DFT results

[r2SCAN+SOC] Zn2SeTe in Pmmn: cell volume V = 169.4 Å³, number of formula units Z = 2
[GGA-PBEsol] tetragonal scandium niobium silicide ScNbSi in I4/mmm: unit cell volume = 215.2 Å³, number of formula units Z = 4